Simulation summary

formula  symmetry  theory  electron phonon coupling lambda  three lowest branches share of lambda [%]  superconducting temperature [K]  superconducting temperature anisotropic [K]  superconducting temperature by McMillan's formula [K]  superconducting temperature by Allen and Dynes formula [K]
Ti4WIr3  I4/mmm  PBEsol + spin-orbit coupling  0.45  37  0.60  0.74  0.71  0.72